Calculated properties

compound; symmetry; system; functional; lattice thermal conductivity κ_L in the a direction [W m⁻¹ K⁻¹]; lattice thermal conductivity κ_l in the b direction [W m⁻¹ K⁻¹]; κ_lat (c axis) [W m⁻¹ K⁻¹]
tetragonal AgCuHgSnS4; No. 82; at 300 K; r²SCAN; 1.1; 1.1; 0.86